First-principles data

crystal & symmetry & theory & remark & result \\
\hline
monoclinic Sn$_{2}$Pt$_{2}$S$_{6}$TeSe & Cm, no. 8 & r²SCAN+D3(BJ) & - & conventional cell volume 539.8 Å³; number of formula units Z 2; volume per atom 22.49 Å³ \\
trigonal TaSi$_{2}$CGe$_{2}$ & P3m1, no. 156 & GGA-PBE & - & cell volume 102.3 Å³; number of formula units Z 1 \\
tetragonal TiTa$_{2}$Mo$_{5}$ & I4/mmm, no. 139 & r²SCAN & - & unit cell volume (Z = 2) 258.2 Å³ \\
orthorhombic CaLaIrRuSn$_{2}$ & Pmm2, no. 25 & optB88-vdW & - & volume of the unit cell 146.1 Å³; number of atoms in the cell 6 \\
trigonal Cd$_{5}$HgSe$_{6}$ & P31m, no. 157 & r²SCAN & - & unit cell volume (12 atoms) 347.8 Å³; volume per atom 28.98 Å³ \\
trigonal K$_{3}$NaCr$_{2}$O$_{8}$ & P$\bar{3}$m1, no. 164 & r²SCAN & - & unit cell volume 218.8 Å³; number of formula units Z 1 \\
F$_{6}$K$_{3}$Tb & R3, #146 & r²SCAN & - & volume of the unit cell (hexagonal axes, Z = 3) 579.0 Å³; volume per atom 19.30 Å³ \\
orthorhombic GdYF$_{6}$ & Pmc2$_{1}$, no. 26 & r²SCAN & - & unit cell volume 196.2 Å³; number of formula units Z 2 \\
tetragonal Cs$_{2}$N$_{3}$I & P4/mbm, no. 127 & GGA-PBEsol & - & unit-cell volume (Z = 2) 349.8 Å³ \\
monoclinic HfTiV$_{2}$O$_{8}$ & Cm, no. 8 & PET-OMat-S (machine-learned potential) & - & unit cell volume 296.0 Å³; number of formula units Z 2 \\
tetragonal RhBC$_{4}$N$_{4}$ & I$\bar{4}$m2, no. 119 & r²SCAN & - & volume of the conventional unit cell 355.4 Å³; number of atoms in the cell 20 \\
tetragonal LuFeC$_{2}$ & P4/nmm, no. 129 & r²SCAN & doubtful & unit cell volume (8 atoms) 88.57 Å³ \\
Y2TeI2 & R-3m & r²SCAN+rVV10 & - & volume of the conventional unit cell (hexagonal axes, 15 atoms) 510.0 Å³ \\
orthorhombic Ta$_{2}$O$_{5}$ & Pmmn, no. 59 & MACE-MPA-0 (machine-learned potential) & doubtful & volume of the conventional unit cell (14 atoms) 198.8 Å³ \\
CsPbInCl6 & P312 & HSE & - & cell volume (Z = 1) 340.1 Å³ \\
orthorhombic SbSeI & Pnma, no. 62 & r²SCAN+rVV10 & - & cell volume 384.0 Å³; number of atoms in the cell 12 \\
monoclinic ZnSnO$_{3}$ & C2, no. 5 & SevenNet-0+D3(BJ) (machine-learned potential) & - & unit cell volume (10 atoms) 169.6 Å³; volume per atom 16.96 Å³ \\
tetragonal Ba$_{2}$SrTi$_{3}$O$_{9}$ & P4mm, no. 99 & GGA-PBE & - & conventional cell volume 194.7 Å³; number of formula units Z 1; volume per atom 12.98 Å³ \\
cubic Lu$_{6}$Zn$_{23}$ & Fm$\bar{3}$m, no. 225 & r²SCAN & - & unit cell volume 1900 Å³; number of formula units Z 4; volume per atom 16.38 Å³ \\
orthorhombic SrTa$_{2}$S$_{4}$ & Pmm2, no. 25 & r²SCAN & - & unit cell volume (7 atoms) 146.3 Å³ \\
tetragonal Ti$_{5}$NbFe$_{4}$ & P4/mmm, no. 123 & r²SCAN & - & unit cell volume 136.6 Å³; number of formula units Z 1 \\
monoclinic Sr$_{2}$MnMoO$_{6}$ & - & r²SCAN+U & - & volume of the conventional unit cell (Z = 2) 257.0 Å³ \\
monoclinic CaHg$_{2}$O$_{2}$ & C2/c, no. 15 & r²SCAN & - & cell volume V 377.4 Å³; number of atoms in the cell 20 \\
distorted infinite-layer CaFeO$_{2}$ & - & r²SCAN+U & - & cell volume V (8 atoms) 102.5 Å³ \\